B2 PdIn was studied in DFT (r2SCAN), where its unit cell volume equals 34.89 Å³ and its number of formula units Z equals 1.

Within vdW-DF3-opt1, ZnMgC in P4_2/mmc is found to have a unit cell volume of 72.92 Å³ and a number of formula units Z of 2.

W3Ge4Si2 in C222 was studied in AM05, where its unit cell volume equals 257.1 Å³ and its number of formula units Z equals 2.

Within DFT (r2SCAN), Ga2V3TaC2 in P3m1 is found to have a unit cell volume (Z = 1) of 99.46 Å³.

Within hybrid DFT (HSE06), CuGeAsS in R3m is found to have a unit cell volume (hexagonal axes, 12 atoms) of 244.0 Å³.

TiZr4 in I4/m was studied in PET-OMat-S (machine-learned potential), where its unit cell volume equals 220.6 Å³ and its number of formula units Z equals 2.

Within DFT (r2SCAN), Sn2Pb2Sb2Te in R-3m is found to have a unit cell volume (hexagonal axes) of 673.9 Å³ and a number of atoms in the cell of 21.

Within r2SCAN+rVV10, ZnCdBa4As4 in I222 is found to have a unit cell volume of 626.2 Å³, a number of atoms in the cell of 20 and a volume per atom of 31.31 Å³.